Simulation summary

At the r²SCAN+rVV10 level, C12H8FeN10 (100) (C2/m, #12) (top layer H, then H, C, C, CH, N and C, from the bulk band edges) shows a surface EA of 1.8 eV.

At the r2SCAN level, B2GeO12Sc2Zr2 (C2, #5) shows a net magnetization of 0.0 μB per atom.

At the r2SCAN level, KNaPb2F6 (P21/c) shows an average K Bader charge of 0.88 e, an average Na Bader charge of 0.90 e, an average Pb Bader charge of 1.56 e and an average F Bader charge of -0.82 e.

According to r2SCAN, KNa2BN2 (I4/mmm) has an average K Bader charge of 0.79 e, an average Na Bader charge of 0.83 e, an average B Bader charge of 2.08 e and an average N Bader charge of -2.26 e.

According to r²SCAN+rVV10, Y8MgS4 (I4/m) has an imaginary dielectric function ε2 (interband only) at 0.5 eV of 36, an imaginary dielectric function ε2 (interband only) at 0.75 eV of 40, an imaginary dielectric function ε2 (interband only) at 1 eV of 30, an imaginary dielectric function ε2 (interband only) at 1.25 eV of 18, an imaginary dielectric function ε2 (interband only) at 1.5 eV of 12 and an imaginary dielectric function ε2 (interband only) at 2 eV of 11.

According to HSE06, a silicon dopant on a gallium site in AlGa3O6 (P-1, #2) (2i position, fractional coordinates 0.11, 0.18, 0.7) has a (+1/0) charge transition level above the VBM of 4.59 eV and a (+1/0) charge transition level below the CBM of 0.04 eV.

At the r2SCAN level, Na3Mn2CrSe6 (C2/m) shows an average Na Bader charge of 0.85 e, an average Mn Bader charge of 1.22 e, an average Cr Bader charge of 1.30 e and an average Se Bader charge of -1.05 e.

At the HSE06 + spin-orbit coupling level, C2PtRb2 (P-3m1, #164) shows an intrinsic a-axis conductivity per unit relaxation time (σa/τ) at T = 900 K of 0.00071 ×10¹⁸ per Ω m s and an intrinsic σ/τ along c at 900 K of 0.0092 ×10¹⁸ per Ω m s.

According to SG4, InGaPSb (P2221) (+1% biaxial strain in the (001) plane) has a volume of 27 Å^3/atom.

At the r2SCAN level, YZrRhCu (F-43m) shows a n(Y 4d) per atom summed over filled states of 2.2, an EF-referenced center of mass of the occupied Y 4d partial DOS of -2.57 eV, a n(Zr 4d) per atom summed over filled states of 3.0, an EF-referenced center of mass of the occupied Zr 4d partial DOS of -2.26 eV, a n(Rh 4d) per atom summed over filled states of 8.3 and an EF-referenced center of mass of the occupied Rh 4d partial DOS of -2.84 eV.

At the a learned potential level, amorphous 83SiO2-11.7Sc2O3-5.3La2O3 (mol%) shows a dens. of 2.858 g/cm^3, a number of atoms per unit volume of 69.127 atoms/nm³ and an average cation coordination number of 4.550.

According to r2SCAN, a lithium dopant on a magnesium site in Cu3GeMg2 (P63/mmc, #194) (sublattice concentration 1/12) has an electronic DOS in a window of about ±0.4 eV centered on the Fermi energy of 0.204 states/eV per atom.

According to r2SCAN, In11O24Sb3 (P1, #1) has a second-order elastic constant C44 of 50.8 GPa, a second-order elastic constant C55 of 64.0 GPa, a second-order elastic constant C66 of 59.8 GPa, a second-order elastic constant C14 of -1.9 GPa, a second-order elastic constant C15 of -16.4 GPa and a second-order elastic constant C16 of 2.9 GPa.

According to r2SCAN, BaSr5TiRu3TaO18 (R3) has a net magnetization of 0.0 μB per atom.

According to r2SCAN, Sc6CoBi2 (P-62m) has a net magnetization of 0.4 μB per atom.

At the BEEF-vdW level, CdEuGeS4 (Ama2, #40) (remark: in its own antiferromagnetic order) shows a net magnetization of 0.0 μB per atom.

According to r2SCAN, O5PdSrV (P-1, #2) (600 K) has a cubic anharmonic force as a percentage of the harmonic force at classical thermal displacements of 22, a percentage share of four-phonon interactions in the scattering of heat-conducting phonons of 14 and a 100 × κC/(κP + κC) of 22.

According to r2SCAN, Gd5Mg3 (P4/mmm) has an unscreened free-carrier plasma energy ħω_p of 2.88 eV, a lowest bare plasma energy over all polarisations of 1.23 eV, a first (lowest) plasmon energy of 11.66 eV, a Q_LSP (−ε′/ε″) at 633 nm of 0.12, a solar absorptance αs (opaque) of 44 % and a fraction of daylight transmitted by a 10-nm-thick film of 28 %.

According to r²SCAN+rVV10, Ba(SCN)Cl·H2O (Pnma, #62) has a root-mean-square displacement of Ba along one axis at 0 K of 0.042 angstrom, a root-mean-square displacement of C along one axis at 0 K of 0.068 angstrom, a root-mean-square displacement of O along one axis at 0 K of 0.086 angstrom, a root-mean-square displacement of N along one axis at 0 K of 0.077 angstrom, a root-mean-square displacement of H along one axis at 0 K of 0.167 angstrom and a root-mean-square displacement of S along one axis at 0 K of 0.066 angstrom.

At the r²SCAN+rVV10 level, C2H6CdCl2N10 (P21/c, #14) shows an electron DOS effective mass of 7.4 m₀, an effective density of states for electrons at T = 300 K of 5.1e+20 per cm³, an energy separation to the next conduction band of 0.00 eV, a mh of 16 m₀, a hole DOS effective mass of 17 m₀ and an effective density of states in the valence band at 300 K of 1.8e+21 per cm³.

According to r²SCAN+rVV10, Sb2Te3(0001) [R-3m] covered by TaAs(103) [I41md] has a minimum interfacial distance of 2.99 angstrom and an interface dipole (ID) of 0.42 eV.

At the HLE16 level, AsCaMgSbSr (100) (Cmc21, #36) (4.5 Å thin film) shows a calculated band gap of 1.1 eV.

According to r2SCAN, Ti2Nb2Ir (I4/mmm) has a second-order elastic constant C11 of 250 GPa, a second-order elastic constant C12 of 164 GPa, a second-order elastic constant C13 of 135 GPa, a second-order elastic constant C33 of 270 GPa, a second-order elastic constant C44 of 71.3 GPa and a second-order elastic constant C66 of 63.7 GPa.

According to r²SCAN with HSE06 band edges, a vacancy on the sulfur sublattice in chalcopyrite AgGaS2 (I-42d, #122) has a (+2/0) charge transition level above the VBM of 0.64 eV, a (+2/0) charge transition level below the CBM of 1.61 eV, a (0/-1) charge transition level above the VBM of 1.79 eV, a (0/-1) charge transition level below the CBM of 0.46 eV, a (-1/-2) charge transition level above the VBM of 2.24 eV and a (-1/-2) charge transition level below the CBM of 0.01 eV.